First-principles data

Sc6InAs2Se3 [C2/m] was studied in r²SCAN, where its product of resistivity and electron mean free path along the least favourable axis equals 30.8 ×10⁻¹⁶ Ω m².

Conduction-band electrons in Zn4OF6 [P42/nmc] was studied in r²SCAN + spin-orbit coupling, where its thermopower at 300 K for a doping level of 1e+18 cm⁻³ equals -376 μV/K, its thermopower at 300 K for a doping level of 1e+19 cm⁻³ equals -188 μV/K and its thermopower at 300 K for a doping level of 1e+20 cm⁻³ equals -56 μV/K.

Within r²SCAN, ullmannite-type IrSbSe (remark: signs depend on the cell's orientation) is found to have a linear electro-optic coefficient r41 of 0.10 pm/V.

La3NiRh8 [R-3m] was studied in r²SCAN, where its normalized volume derivative of the magnetic moment, (V/M)(dM/dV) equals 11.9.

Within PET-MAD-S 1.6 (machine-learned potential), MgCdZn3O5 [Imm2] is found to have a lowest ω_opt(Γ) (< 0 if imaginary) of 63.27 cm-1, an average lattice thermal conductivity at 300 K of 19.99 W m-1 K-1 and a mean phonon thermal conductivity κ_ph at 300 K, excluding phonon-isotope scattering of 21.41 W m-1 K-1.

Within r²SCAN, La2PdZn3Al4 [P-4m2] is found to have a calculated energy gap of 0.00 eV.

Within r²SCAN, Au7Zn2Ga [C2/c] is found to have a N(E_F) including spin-orbit coupling of 0.27 per eV per atom.

Sc2TaFe [P4mm] was studied in r²SCAN + spin-orbit coupling, where its anisotropy constant K equals 4.23 MJ/m³, its E_MCA equals 2.0 meV per magnetic atom, its μ₀H_a equals 47 T, its dimensionless magnetic hardness (κ) equals 10.27, its upper bound on (BH)_max equals 10 kJ/m³ and its spin contribution to the magnetization equals 0.22 T.

Within r²SCAN, perovskite CaIrO3 is found to have a ρ of 8.15 g cm⁻³, an E_hull (compound itself excluded from the hull) of 39 meV atom⁻¹, an E_coh per atom of 5.41 eV/atom and a density of states at the Fermi level of 0.32 per eV per atom.

Within r²SCAN, K3Eu(AsO4)2 [P21/m] is found to have a ⟨V_Bader⟩(K) of 18.9 Å³, a ⟨V_Bader⟩(Eu) of 15.1 Å³, a ⟨V_Bader⟩(As) of 7.6 Å³ and a ⟨V_Bader⟩(O) of 16.3 Å³.

AlIn3N4 [Pm-3m] was studied in PET-OMat-S (machine-learned potential), where its V/N equals 12.1 Å3/atom.

Within PBEsol+D3(BJ), Ba2BeN2 [I4/mmm] (+1.5% uniaxial strain along [100]) (remark: doubtful) is found to have an average electronic part of the relative permittivity of 6.838 and a polarization-averaged long-wavelength refractive index of 2.615.

Within LAK, Na7Co2O6 [C2/c] (on the r2SCAN structure) is found to have a calculated energy gap of 0.00 eV.

Within r²SCAN and r²SCAN+rVV10, BaSr3Sb2O [I4mm] (remark: signs depend on the cell's orientation) is found to have a linear electrooptic coefficient r33 (electronic only) of 1.14 pm/V, a linear electrooptic coefficient r13 (electronic only) of -0.91 pm/V and a linear electrooptic coefficient r51 (electronic only) of -0.98 pm/V.

Y6AsP3Se2 [C2/m] was studied in r²SCAN, where its average QTAIM charge of Y equals 1.81 e, its average QTAIM charge of As equals -1.89 e, its average QTAIM charge of P equals -2.00 e and its average QTAIM charge of Se equals -1.50 e.

Within r²SCAN, Sc2HfPd3Ge3 [Amm2] is found to have a N(E_F) including spin-orbit coupling of 0.58 per eV per atom.

Within r²SCAN, MnNiRhIn [F-43m] is found to have a Mn 3d projected DOS at the Fermi level (states/eV per Mn atom) of 0.14, a Ni 3d projected DOS at the Fermi level (states/eV per Ni atom) of 0.22, a Rh 4d projected DOS at the Fermi level (states/eV per Rh atom) of 0.29, an In 5s projected DOS at the Fermi level (states/eV per In atom) of 0.034 and an In 5p projected DOS at the Fermi level (states/eV per In atom) of 0.24.

TaNb2Pd [Cmmm] was studied in r²SCAN, where its DOS(E_F) equals 0.81 per eV per atom.

Zr2Si on H-terminated diamond(110) was studied in r²SCAN, where its interfacial energy equals 1.24 J/m^2.

WB4 [P63/mmc] was studied in HSE, where its formation energy from the elements equals -0.25 eV/atom.

SrCaZrPbO6 [R3] was studied in r²SCAN, where its second-order elastic constant C44 equals 66.50 GPa, its largest normal-mode wavenumber at the simulation cell's Brillouin-zone center equals 710.4 cm-1, its Poisson's ratio (Hill) equals 0.295, its longitudinal wave velocity of the polycrystalline aggregate equals 6.046 km/s, its isotropic aggregate V_S equals 3.262 km/s and its elastic Debye temperature θ_D equals 449.4 K.

Tl3InF6 [Fm-3m] was studied in r²SCAN + spin-orbit coupling, where its spin-splitting energy ΔE (VB) equals 0.00 meV, its α (VB spin splitting) equals 0.00 eV Å, its CB spin splitting equals 0.00 meV and its linear spin-splitting coefficient of the conduction band equals 0.00 eV Å.

LaAg5Se4 [Immm] was studied in r²SCAN, where its EFG tensor eigenvalue V_zz for La equals -2.77 ×10²¹ V/m², its asymmetry parameter of the electric field gradient at La equals 0.98, its La quadrupolar coupling magnitude equals 13.8 MHz and its highest nuclear quadrupole resonance frequency of lanthanum equals 2.65 MHz.

RaBe2P2 [I4/mmm] was studied in r²SCAN, where its formation energy from the elements equals -0.79 eV/atom.